| Compound | Space group | Method | Result |
|---|---|---|---|
| CaAuCl3 | P2/m | PBE0 | unit-cell volume 156.4 Å³; number of formula units Z 1 |
| FePd3 | P-3m1 | r2SCAN meta-GGA | unit-cell volume 172.9 Å³; number of formula units Z 3 |
| B3 BeTe | - | DFT (PBEsol) | unit-cell volume (Z = 4) 176.8 Å³ |
| beta-Sn3N4 | - | PBE+D3 | unit-cell volume (14 atoms) 241.0 Å³ |
| Ti4Fe | I4/m | r²SCAN+rVV10 | unit-cell volume (10 atoms) 152.0 Å³ |
| Rb3Cu2Br7 | Ccce | r²SCAN+U+rVV10 | unit-cell volume 1464 Å³; number of formula units Z 4; volume per atom 30.51 Å³ |
| Sr12Ca4BiAs3Te10 | Pm | r²SCAN+rVV10 | unit-cell volume 1066 Å³; number of formula units Z 1 |
| Al2BiAs | I-42d | r²SCAN+rVV10 | unit-cell volume 429.4 Å³; number of atoms in the cell 16 |